Simulation summary

BaAu5Zn [I-4m2] was studied in HSE06, where its unit-cell volume (14 atoms) equals 290.9 Å³.
La2Pd2Te [P4/mbm] was studied in MACE-MPA-0 (machine-learned potential), where its cell volume (10 atoms) equals 257.0 Å³ and its volume per atom equals 25.70 Å³.
Within r²SCAN, Ag2CuTaTe4 [P-42m] is found to have a conventional cell volume (8 atoms) of 247.7 Å³.
face-centered cubic Sr was studied in rev-vdW-DF2, where its cell volume (4 atoms) equals 217.6 Å³.
Mg2RhIn [Cmcm] was studied in PBEsol, where its volume of the conventional unit cell (16 atoms) equals 279.1 Å³ and its volume per atom equals 17.45 Å³.
Within PBEsol, Pd2CuAl3 [P4/mmm] is found to have a volume of the unit cell of 82.16 Å³, a number of formula units Z of 1 and a volume per atom of 13.69 Å³.
Within r²SCAN, Rh2HfSi [Fm-3m] is found to have a cell volume (Z = 4) of 239.0 Å³.
Within PBEsol+D3, Ba2AuN [R-3m] is found to have a volume of the conventional unit cell (hexagonal axes) of 316.1 Å³, a number of formula units Z of 3 and a volume per atom of 26.34 Å³.
YLuAl2O6 [P-3m1] was studied in SevenNet-0+D3(BJ) (machine-learned potential), where its unit cell volume equals 115.2 Å³ and its number of atoms in the cell equals 10.
CsCl-type PdAl was studied in SG4, where its cell volume equals 28.17 Å³ and its number of atoms in the cell equals 2.
Within HSE06, Ta2SiB [P63/mmc] is found to have a conventional cell volume (8 atoms) of 113.6 Å³.
Bi4Te2S [C2/m] was studied in GFN1-xTB (tight binding) (remark: doubtful: it relaxed to a cell whose proportions differ from the given one's by over 8%), where its cell volume V (Z = 2) equals 405.0 Å³.